Within r²SCAN, Fe2NiB (Pnma) is found to have a resistivity times mean free path along worst axis of 19.9 ×10⁻¹⁶ Ω m² and a spin polarisation of current of 63 %.